Calculated properties

We ran PBEsol+DMFT on cubic perovskite NbBaO3 and found that its γ is 4.400 mJ/(mol K²). When Sn2AgAuCo in #156 is calculated with PBEsol+DMFT, the γ is 8.200 mJ/(mol K²). We ran PBEsol+DMFT on GaMn4Ge3 in #146 (biaxial ε∥ = +2.4%, (10-10) plane) and found that its γ is 105.20 mJ/(mol K²). When MoAs2 (molybdenum diarsenide) in #227 is calculated with PBEsol+DMFT, the γ is 5.577 mJ/(mol K²). When MoW4Ta2 in #166 is calculated with PBEsol+DMFT, the γ is 6.685 mJ/(mol K²). We ran PBEsol+DMFT on MoTiSi4 in #12 and found that its γ is 8.958 mJ/(mol K²). We ran PBEsol+DMFT on ordered Hf0.5Zr0.25Ti0.25N in #65 and found that its γ is 1.806 mJ/(mol K²). We ran PBEsol+DMFT on Ni7Pt3 in #12 and found that its γ is 111.6 mJ/(mol K²). When NiZr2SbP in #194 (biaxial ε∥ = +3.6%, (0001) plane) is calculated with PBEsol+DMFT, the γ is 3.695 mJ/(mol K²). We ran PBEsol+DMFT on V2Nb3CN4 in #156 and found that its γ is 10.86 mJ/(mol K²). When VCrPt2 in P4/mmm (2 + 2 superlattice) is calculated with PBEsol+DMFT, the γ is 31.836 mJ/(mol K²). When the (001) surface of ErTiSi in P4/nmm (7.5 Å film) is calculated with PBEsol+DMFT, the γ is 10.488 mJ/(mol K²). When a (111)-oriented Ni3Rh surface in #221 (d_slab = 6.2 Å) is calculated with PBEsol+DMFT, the γ is 55.72 mJ/(mol K²). We ran PBEsol+DMFT on Al5RuNbTi in #123 and found that its γ is 15.496 mJ/(mol K²). We ran PBEsol+DMFT on Al3CoRu2 in #123 and found that its γ is 11.484 mJ/(mol K²). We ran PBEsol+DMFT on AlNi2Ru4Ti2Si3 in #107 and found that its γ is 11.15 mJ/(mol K²). When IrRhCo2Al4 in P4/mmm is calculated with PBEsol+DMFT, the γ is 11.832 mJ/(mol K²). We ran PBEsol+DMFT on ordered W0.5Mo0.5 in #227 and found that its γ is 1.272 mJ/(mol K²). We ran PBEsol+DMFT on ZnFe2Si in #123 (uniaxial strain ε = +3% along [001]) and found that its γ is 27.940 mJ/(mol K²). We ran PBEsol+DMFT on the (110) surface of MgRh2In in Fm-3m (4.4 Å film) and found that its γ is 7.040 mJ/(mol K²). We ran PBEsol+DMFT on RhNb in #51 and found that its γ is 5.176 mJ/(mol K²). We ran PBEsol+DMFT on V3Te4 in #176 and found that its γ is 40.607 mJ/(mol K²). We ran PBEsol+DMFT on NiHfSi in #139 and found that its γ is 5.811 mJ/(mol K²). When a (11-20)-oriented BiTiSe2 surface in #187 (d_slab = 3.5 Å) is calculated with PBEsol+DMFT, the γ is 13.564 mJ/(mol K²).